{"formula": "C12H10Br2HgN2", "sg": "P-1, triclinic", "xc": "r2SCAN+rVV10", "energy above hull (E_hull) [meV atom⁻¹]": 246, "cohesive energy per atom [eV per atom]": 4.83, "density ρ [g/cc]": 2.85, "formation energy with SOC [eV per atom]": -0.044}
{"formula": "C16H16ClNO4", "sg": "Cc", "xc": "r2SCAN+rVV10", "energy above hull (E_hull) [meV atom⁻¹]": 265, "cohesive energy per atom [eV per atom]": 4.91, "density ρ [g/cc]": 1.42}
{"formula": "MgIn6Cl8", "sg": "R-3, rhombohedral", "xc": "r2SCAN+rVV10", "energy above hull (E_hull) [meV atom⁻¹]": 28, "cohesive energy per atom [eV per atom]": 3.11, "density ρ [g/cc]": 3.87}
{"formula": "Rb2CaNiCl6", "sg": "R-3m, rhombohedral", "xc": "r2SCAN+U+rVV10", "energy above hull (E_hull) [meV atom⁻¹]": 33, "density ρ [g/cc]": 3.00}
{"formula": "Li4Tb3DyTe8", "sg": "R-3m, rhombohedral", "xc": "r2SCAN+rVV10", "remark": "4f levels left out", "energy above hull (E_hull) [meV atom⁻¹]": 0.0, "density ρ [g/cc]": 6.16, "formation energy with SOC [eV per atom]": -1.515}
{"formula": "Eu5(BO3)3Cl", "sg": "C2221", "xc": "r2SCAN", "energy above hull (E_hull) [meV atom⁻¹]": 26, "cohesive energy per atom [eV per atom]": 6.15, "density ρ [g/cc]": 6.21}
{"formula": "Sr3AsN", "sg": "C2/m, monoclinic", "xc": "r2SCAN+rVV10", "energy above hull (E_hull) [meV atom⁻¹]": 55, "cohesive energy per atom [eV per atom]": 3.82, "density ρ [g/cc]": 4.47}
{"formula": "BeP2", "sg": "P41212, tetragonal", "xc": "r2SCAN", "energy above hull (E_hull) [meV atom⁻¹]": 22, "cohesive energy per atom [eV per atom]": 3.90, "density ρ [g/cc]": 2.39, "expt.": "BeP2 (phase not stated): density = 2.49 g/cm³"}
{"formula": "LiAgPbCl6", "sg": "P-31c, trigonal", "xc": "r2SCAN+rVV10", "energy above hull (E_hull) [meV atom⁻¹]": 38, "cohesive energy per atom [eV per atom]": 2.89, "density ρ [g/cc]": 4.18, "formation energy with SOC [eV per atom]": -1.112}
{"formula": "CoSCl", "sg": "C2/m", "xc": "r2SCAN+rVV10", "energy above hull (E_hull) [meV atom⁻¹]": 71, "cohesive energy per atom [eV per atom]": 3.84, "density ρ [g/cc]": 4.00}
{"formula": "C4H12N2O10P2V2", "sg": "P21/c, monoclinic", "xc": "r2SCAN+U+rVV10", "energy above hull (E_hull) [meV atom⁻¹]": 95, "density ρ [g/cc]": 2.41}
{"formula": "Ba2Mg(PO4)2", "sg": "P21/c, monoclinic", "xc": "r2SCAN", "energy above hull (E_hull) [meV atom⁻¹]": 4, "cohesive energy per atom [eV per atom]": 5.77, "density ρ [g/cc]": 4.26}
{"formula": "C22H28I2N4Ni", "sg": "P-1, triclinic", "xc": "r2SCAN+rVV10", "energy above hull (E_hull) [meV atom⁻¹]": 143, "cohesive energy per atom [eV per atom]": 4.69, "density ρ [g/cc]": 1.90, "formation energy with SOC [eV per atom]": -0.092}
{"formula": "SrGe2O5", "sg": "C2/c", "xc": "r2SCAN", "energy above hull (E_hull) [meV atom⁻¹]": 11, "cohesive energy per atom [eV per atom]": 5.22, "density ρ [g/cc]": 5.40}
{"formula": "EuLu2O4", "sg": "Pnma, orthorhombic", "xc": "r2SCAN", "energy above hull (E_hull) [meV atom⁻¹]": 0.0, "cohesive energy per atom [eV per atom]": 6.80, "density ρ [g/cc]": 9.77}
{"formula": "Cs2CeCd3F12", "sg": "R-3m, rhombohedral", "xc": "r2SCAN", "energy above hull (E_hull) [meV atom⁻¹]": 93, "cohesive energy per atom [eV per atom]": 4.03, "density ρ [g/cc]": 4.20}
{"formula": "CsNH2", "sg": "P1, triclinic", "xc": "r2SCAN", "energy above hull (E_hull) [meV atom⁻¹]": 10, "cohesive energy per atom [eV per atom]": 2.93, "density ρ [g/cc]": 3.28, "expt.": "CsNH2 (tetragonal, P4/nmm): density = 3.7 g/cm³ (298 K)"}
{"formula": "Cs3Tl2Cl9", "sg": "R-3c, rhombohedral", "xc": "r2SCAN+rVV10", "energy above hull (E_hull) [meV atom⁻¹]": 0.0, "cohesive energy per atom [eV per atom]": 2.99, "density ρ [g/cc]": 4.40, "formation energy with SOC [eV per atom]": -1.636}
{"formula": "3BS (Pb4O2(SO4)(OH)2)", "xc": "r2SCAN+rVV10", "energy above hull (E_hull) [meV atom⁻¹]": 0.0, "cohesive energy per atom [eV per atom]": 4.26, "density ρ [g/cc]": 7.23, "formation energy with SOC [eV per atom]": -1.327, "expt.": "density = 7.065 g/cm³ (kennygayite, triclinic, calculated from X-ray cell)"}
{"formula": "MnPtPaO6", "sg": "C2/c", "xc": "r2SCAN", "energy above hull (E_hull) [meV atom⁻¹]": 189, "cohesive energy per atom [eV per atom]": 5.73, "density ρ [g/cc]": 8.90, "formation energy with SOC [eV per atom]": -2.161}
{"formula": "NaLi2Fe(CO3)(PO4)", "sg": "P21", "xc": "r2SCAN+U", "energy above hull (E_hull) [meV atom⁻¹]": 33, "density ρ [g/cc]": 2.97}
{"formula": "LuAg5F8", "sg": "I-4, tetragonal", "xc": "r2SCAN", "energy above hull (E_hull) [meV atom⁻¹]": 11, "cohesive energy per atom [eV per atom]": 3.91, "density ρ [g/cc]": 7.68}
{"formula": "SrAgCrTe3", "sg": "P21/m, monoclinic", "xc": "r2SCAN+rVV10", "energy above hull (E_hull) [meV atom⁻¹]": 54, "cohesive energy per atom [eV per atom]": 3.57, "density ρ [g/cc]": 6.41, "formation energy with SOC [eV per atom]": -0.831}
{"formula": "Ba4Nd2Cu2O9", "sg": "P-4n2", "xc": "r2SCAN+U", "remark": "4f levels left out", "energy above hull (E_hull) [meV atom⁻¹]": 0.0, "density ρ [g/cc]": 6.63, "total mag. moment w/o 4f contribution [μB per formula unit]": 0.00}
{"formula": "C6H8N10", "sg": "P21/c, monoclinic", "xc": "r2SCAN+rVV10", "energy above hull (E_hull) [meV atom⁻¹]": 41, "cohesive energy per atom [eV per atom]": 4.86, "density ρ [g/cc]": 1.62}
{"formula": "MgMn3TiO8", "sg": "C2/m", "xc": "r2SCAN+U", "energy above hull (E_hull) [meV atom⁻¹]": 102, "density ρ [g/cc]": 3.98}
{"formula": "Rb2PuF6", "sg": "P-3m1", "xc": "r2SCAN+U", "energy above hull (E_hull) [meV atom⁻¹]": 54, "density ρ [g/cc]": 5.31}
{"formula": "CsNaHgS2", "sg": "Cmme, orthorhombic", "xc": "r2SCAN+rVV10", "energy above hull (E_hull) [meV atom⁻¹]": 0.0, "cohesive energy per atom [eV per atom]": 2.77, "density ρ [g/cc]": 4.73, "formation energy with SOC [eV per atom]": -1.021}
{"formula": "Li2SrGeTe4", "sg": "I-42m, tetragonal", "xc": "r2SCAN+rVV10", "energy above hull (E_hull) [meV atom⁻¹]": 6, "cohesive energy per atom [eV per atom]": 3.37, "density ρ [g/cc]": 4.72, "formation energy with SOC [eV per atom]": -0.962}
{"formula": "K3Sm2DyS6", "sg": "C2/m, monoclinic", "xc": "r2SCAN+rVV10", "remark": "4f levels left out", "energy above hull (E_hull) [meV atom⁻¹]": 1, "density ρ [g/cc]": 4.08}
{"formula": "KMnTiSe3", "sg": "P-1, triclinic", "xc": "r2SCAN", "energy above hull (E_hull) [meV atom⁻¹]": 40, "cohesive energy per atom [eV per atom]": 3.99, "density ρ [g/cc]": 4.27}
{"formula": "ZnPd(NH3)4(C2O4)2·4H2O", "sg": "I222", "xc": "r2SCAN+rVV10", "energy above hull (E_hull) [meV atom⁻¹]": 57, "cohesive energy per atom [eV per atom]": 4.15, "density ρ [g/cc]": 2.14}